Simulation summary

| formula | symmetry | theory | E_f [eV atom⁻¹] | experiment |
|---|---|---|---|---|
| K4La3UTe8 | R-3m, rhombohedral | r²SCAN+rVV10 | -1.62 | - |
| Ba3Nb2O7 | I4/mmm, tetragonal | DFT (r2SCAN) | -3.07 | - |
| Rh3In4 | R-3m | DFT (PBEsol) | -0.40 | - |
| 4H-zinc monosulfide | - | hybrid DFT (HSE06) | -0.97 | ZnS (zincblende, F-43m): formation enthalpy -206 kJ/mol (298.15 K) |
| BaGePoO6 | P-6c2 | DFT (r2SCAN) | -1.72 | - |
| Mg2NiIr2Si | Cmcm, orthorhombic | DFT (r2SCAN) | -0.58 | - |
| cerium monosulfide | Fm-3m, cubic | MS2 | -2.21 | formation enthalpy -459.4 kJ/mol (298 K) |
| Ba2AuGe | Cmcm, orthorhombic | DFT (r2SCAN) | -0.70 | - |